Calculated properties

At the r²SCAN level, TaNbCo4 (F-43m) shows a volume of 12.9 Å3/atom.
According to r2SCAN+rVV10, monoclinic Cu(IO3)2·2H2O (P2_1/c) has a r.m.s. amplitude of vibration of iodine parallel to the a axis at 298 K of 0.092 Å, an rms displacement of I along the b axis at 298 K of 0.097 Å, an I c-axis RMS displacement at 298 K of 0.094 Å, a r.m.s. amplitude of vibration of oxygen parallel to the a axis at 298 K of 0.118 Å, an rms displacement of O along the b axis at 298 K of 0.131 Å and an O c-axis RMS displacement at 298 K of 0.120 Å.
According to r2SCAN+rVV10, NdTeCl (P4/nmm) has an rms vibrational amplitude of neodymium along a single axis at T = 0 K of 0.036 Å, an rms vibrational amplitude of tellurium along a single axis at T = 0 K of 0.038 Å and an rms vibrational amplitude of chlorine along a single axis at T = 0 K of 0.053 Å.
At the r2SCAN with HSE06 band edges level, the Sc_i defect in wolframite-type TaScO4 (in the growth that favours it most) shows a formation energy E_f of the defect with charge +3 for a Fermi level at the top of the valence band of -8.75 eV, a formation energy E_f of the defect with charge +2 for a Fermi level at the top of the valence band of -4.57 eV, a formation energy E_f of the defect with charge +1 for a Fermi level at the top of the valence band of -0.06 eV and a formation energy E_f of the defect with charge 0 for a Fermi level at the top of the valence band of 4.74 eV.
According to r²SCAN, monoclinic Cr2ScBi3O12 (C2/c) has a shortest Cr–O bond length of 1.60 Å, a shortest Sc–O bond length of 2.07 Å and a shortest Bi–O bond length of 2.13 Å.
At the r2SCAN+rVV10 level, monoclinic Gd[B(OH)4](SO4)·2H2O (P2_1/m) shows a Gd local moment of 6.89 μB.
At the r²SCAN level, rhombohedral IrMg3O6 (R-3) shows an Ir 5d electron count per atom (filled states) of 6.0, an occupied Ir 5d band center relative to the valence band maximum of -5.06 eV, an O 2p electron count per atom (filled states) of 5.2 and an occupied O 2p band center relative to the valence band maximum of -2.83 eV.
According to r2SCAN50, TeO3 (P6322) has a lowest photon energy hν with α ≥ 10 μm⁻¹ of 5.444 eV, a reflectance R at λ = 589 nm of 9.323 %, a n(589 nm) of 1.879, an Im(ñ) at 589 nm of 0.000, a n(193 nm) of 2.070 and an Im(ñ) at 193 nm of 0.213.
Measurements on NaBeSb (P63/mmc) find a density of 3.71 g/cm³ (Ni2In type, directly measured density). According to r²SCAN, NaBeSb (P63/mmc) has a calculated density of 3.68 g/cm3, a decomposition energy (negative if stable) of 3 meV atom⁻¹ and a crystal binding energy relative to isolated atoms of 2.78 eV per atom.
At the r2SCAN+rVV10 level, the monoclinic BiSe2(100)/cubic BAs(110) interface shows a work of separation of 1.31 J m⁻² and a shortest film–substrate distance of 2.04 Å.
According to r2SCAN+rVV10, CsBa2YI8 (P2/m) has a distance to the convex hull of 109 meV atom⁻¹, a crystal binding energy relative to isolated atoms of 3.56 eV per atom, a calculated density of 4.11 g/cm3 and a formation energy with SOC of -1.775 eV per atom.
At the r²SCAN level, La6Mg5Sb (Cmmm) shows a La 5d electron count per atom (filled states) of 2.6, a lanthanum 5d band centre (filled states only, Fermi level at zero) of -1.22 eV, a La 4f electron count per atom (filled states) of 0.1, a lanthanum 4f band centre (filled states only, Fermi level at zero) of -0.79 eV, a Sb 5s electron count per atom (filled states) of 1.5 and an antimony 5s band centre (filled states only, Fermi level at zero) of -9.32 eV.